{"formula": "AgAlB4", "sg": "P6/mmm", "xc": "DFT (PBEsol)", "unit cell volume [Å³]": 55.52, "number of formula units Z": 1, "volume per atom [Å³]": 9.254}
{"formula": "Li4Si2S5O", "sg": "Cm", "xc": "DFT (PBEsol)", "volume of the conventional unit cell (24 atoms) [Å³]": 410.3}
{"formula": "In4PAs3", "sg": "I-42m", "xc": "WC", "volume of the conventional unit cell [Å³]": 437.7, "number of formula units Z": 2}
{"formula": "Ba4Ni", "sg": "Pm-3m", "xc": "DFT (r2SCAN)", "cell volume [Å³]": 253.9, "number of atoms in the cell": 5, "volume per atom [Å³]": 50.77}